First-principles data

Crystal  Symmetry  Method  Remark  Result
WNF  P4/nmm, No. 129  r²SCAN  -  magnetic moment per formula unit 0.00 μB
Ti$_{7}$VC$_{16}$O$_{48}$  P$\bar{1}$, No. 2  r²SCAN  the magnetic order is undecided  magnetic moment per formula unit 1.00 μB
GaRu$_{2}$Ge  Fm$\bar{3}$m, No. 225  r²SCAN+rVV10  -  net magnetic moment 0.00 μB/formula unit
K4CaAs2  P-4m2  r²SCAN  -  magnetic moment per formula unit 0.00 μB